Calculated properties

We ran r²SCAN on CoMn [Imma, No. 74] and found that its volume dependence of the magnetic moment, ∂ln m/∂ln V is 0.50 and its bulk modulus is 138 GPa.
We ran r2SCAN+rVV10 on amorphous boron-carbon (38 at.% B and 62 at.% C, mass density 3.042 g cm⁻³) (remark: a learned potential made the glass; the glass is under strong stress) and found that its harmonic phonon specific heat at 100 K is 0.0897 J/(g K), its harmonic phonon specific heat at 150 K is 0.238 J/(g K), its harmonic phonon specific heat at 200 K is 0.423 J/(g K), its harmonic phonon specific heat at 250 K is 0.619 J/(g K), its harmonic phonon specific heat at 300 K is 0.809 J/(g K) and its harmonic phonon specific heat at 400 K is 1.14 J/(g K).
When Cr3V2 [I4/mmm, No. 139] is calculated with r²SCAN, the bulk modulus B_0 is 118 GPa.
We ran r²SCAN on NaO6OsSr3 [R-3c, No. 167] and found that its magnitude of e²qQ/h at the Sr site is 44.0 MHz, its highest pure quadrupole resonance frequency of strontium is 7.28 MHz, its principal EFG component V_zz at the O site is 5.99 ×10²¹ V/m², its O quadrupolar asymmetry parameter η_Q is 0.14, its magnitude of e²qQ/h at the O site is 3.71 MHz and its highest pure quadrupole resonance frequency of oxygen is 1.11 MHz.
When CdMgSe4Zn2 [I-42m, No. 121] is calculated with r2SCAN+rVV10, the density of states effective mass for electrons is 0.15 m₀, the conduction-band effective DOS at 300 K is 1.4e+18 cm⁻³, the ΔE to next CB is 1.45 eV, the m_h* is 0.81 m₀, the effective hole mass for density of states calculations is 1.9 m₀ and the N_V (300 K) is 6.5e+19 cm⁻³.
We ran optPBE-vdW on Y3RuNi2 [P4/mmm] and found that its average DOS within approximately ±0.2 eV of the Fermi level is 0.559 states/eV per atom.
When Al3C3Gd [P6_3/mmc, No. 194] is calculated with r²SCAN, the volume dependence of the magnetic moment, ∂ln m/∂ln V is -0.01 and the bulk modulus is 164 GPa.
We ran r²SCAN on CuGaTi2 [P4/mmm, No. 123] (remark: the magnetic order is undecided) and found that its maximum magnetic moment on an individual atom is 0.71 Bohr magnetons, its saturation magnetization is 0.35 T, its absolute value of the spin polarization at E_F is 13 % and its energy advantage of parallel spin alignment over the best alternative arrangement is 2 meV per magnetic atom.
When ZnAu2Sn [Fm-3m] is calculated with HSE, the minimum optical phonon frequency ω_min at the Γ point (imaginary modes negative) is 57.08 cm^-1.
We ran r2SCAN with HSE06 band edges on Al substituting for Mg (AlMg) in Mg3O6Te [R-3, No. 148] (growth conditions most conducive to defect formation) (remark: further charges may be stable) and found that its formation energy (E_F = E_g/2) is 0.63 eV.
We ran r²SCAN on Y4SiTeS2 [P2/m] and found that its lightness in the CIE L*a*b* color space is 63, its a* value is 2, its b* coordinate in CIELAB colour space is 4 and its colour coordinate C* (CIELAB) is 4.
We ran RPBE on the (0001) facet of CInNb2 MAX phase [P6_3/mmc, No. 194] and found that its RPBE adsorption energy of N is -2.26 eV.
When Al substituting for Ge (AlGe) in Be2GeP4Si [I-4, No. 82] (growth conditions most conducive to defect formation) is calculated with r2SCAN with HSE06 band edges, the formation energy (E_F = E_g/2) is 0.32 eV.
When BaLaNO [Pca2_1, No. 29] is calculated with r²SCAN, the energy above the convex hull is 52 meV atom⁻¹, the cohesion energy is 5.49 eV/atom and the D_calc is 5.43 g cm⁻³.
When Cmce KO(110) on Pn-3m Ag2O(110) is calculated with r2SCAN+rVV10, the work of separation per unit area is 1.00 J/m^2, the shortest nearest-neighbor distance across the interface is 2.16 angstrom and the interfacial dipole shift is -1.32 eV.
When B3CsO7Si [Pna2_1, No. 33] is calculated with r²SCAN (remark: signs depend on the cell's orientation), the piezoelectric tensor component e15 is -0.04 C/m2, the piezoelectric tensor component e24 is -0.03 C/m2, the piezoelectric tensor component e31 is -0.02 C/m2, the piezoelectric tensor component e32 is 0.00 C/m2 and the piezoelectric tensor component e33 is 0.12 C/m2.
When positive charge carriers (holes) in GaHgSbTe [R3m, No. 160] is calculated with r2SCAN + SOC (remark: The undoped crystal's own electrons and holes change the coefficient by 10 μV/K or more up to 10¹⁸ per cm³ at 300 K, up to 10¹⁹ at 600 K and up to 10²⁰ at 900 K, and the second set's often at heavier doping and lower temperature too. Those values, of which some even have their sign reversed, hang on the gap, and on giving electrons and holes the same relaxation time. r2SCAN can close a real gap. HSE06 gives these bands a gap of 0.01 eV), the Seebeck coefficient (1e+18 cm⁻³ doping, 300 K) is 39 μV K⁻¹, the Seebeck coefficient (1e+19 cm⁻³ doping, 300 K) is 138 μV K⁻¹ and the Seebeck coefficient (1e+20 cm⁻³ doping, 300 K) is 71 μV K⁻¹.
We ran r²SCAN on C2GaSeTi4 [P-6m2, No. 187] and found that its C 2p orbital occupancy per atom is 3.4, its occupied C 2p band centre relative to E_F is -3.50 eV, its Se 4p orbital occupancy per atom is 4.6 and its occupied Se 4p band centre relative to E_F is -4.77 eV.
We ran GGA-PBEsol on HfMg6O8 [Fm-3m, No. 225] and found that its minimum optical phonon frequency ω_min at the Γ point (imaginary modes negative) is 148.2 cm^-1, its average high-frequency dielectric constant is 3.409, its static refractive index n(0) averaged over directions is 1.846 and its linear birefringence (e-ray index minus o-ray index) is 0.000.
We ran HSE on interstitial Fe in α-Si3N4 [P31c] (remark: further charges may be stable) and found that its E(2+/+) - E_VBM is 1.92 eV and its E_CBM - E(2+/+) is 4.21 eV.
We ran r²SCAN on BCHfNi [P4/nmm, No. 129] and found that its bulk modulus B_0 is 237 GPa.
When CoIrNiTa [Pmmm, No. 47] is calculated with DFT-LDA, the magnetization M is 0.1 μB per atom.
We ran r²SCAN on C3Cd2N6Zn [C2/m, No. 12] (biaxial ε_∥ = +2%, (010) plane) and found that its static ε_r is 18.
When Ge3Ta5Ti [R3, No. 146] ((0001) biaxial strain, ε_∥ = +1.6%, ε_⊥ = 0) is calculated with r2SCAN+SOC, the calculated energy gap is 0.0 eV.